Computed values

Crystal, Space group, Method, Result
CaZrPbO₅, P1̄, GGA-PBEsol, volume of the unit cell (Z = 2) 224.7 Å³; volume per atom 14.05 Å³
Rb₃Br₂Cl, Cmcm, r²SCAN, unit cell volume (Z = 4) 952.7 Å³